Computed values

EuAg3Au2 (Cmmm) by MACE-MPA-0 (machine-learned potential) => cell volume V (Z = 2) 262.2 Å³
Pb4SnTe5 (Immm) by PBEsol => cell volume V (Z = 2) 659.5 Å³
NiU3O10 (P-1) by r2SCAN+U => cell volume V (Z = 1) 201.0 Å³
La2Y3Ta2O12 (C2/m) by r2SCAN+D3(BJ)-ATM => cell volume V (38 atoms) 537.3 Å³
W4NS (I-4m2) by PBEsol => cell volume V 163.4 Å³, number of formula units Z 2, volume per atom 13.61 Å³
oxygen (O) (Cmme) by rVV10 => cell volume V 95.55 Å³, number of atoms in the cell 8
Sr3Ga2O6 (I4/mmm) by PBEsol => cell volume V (Z = 2) 296.0 Å³
Au3InSn (P2/m) by PBEsol => cell volume V (10 atoms) 212.0 Å³
KPb2 (Fd-3m) by PET-OMat-S (machine-learned potential) => cell volume V (24 atoms) 881.8 Å³
BeB2C2 (Pmmn) by r2SCAN+rVV10 => cell volume V 155.0 Å³, number of formula units Z 4
LiScH (P4/nmm) by r2SCAN => cell volume V 94.14 Å³, number of formula units Z 2, volume per atom 15.69 Å³
TiNi4 (I4/m) by HSE06 => cell volume V (Z = 2) 112.7 Å³
SrAg2AlGe (Imm2) by HISS => cell volume V (Z = 2) 220.0 Å³
YSc4GaN6 (P3m1) by HSE06 => cell volume V (Z = 1) 137.8 Å³
Pd2PTe3 (P-3m1) by MACE-MPA-0 (machine-learned potential) => cell volume V (Z = 2) 291.1 Å³
roquesite (copper indium sulfide) by PBE => cell volume V 348.0 Å³, number of atoms in the cell 16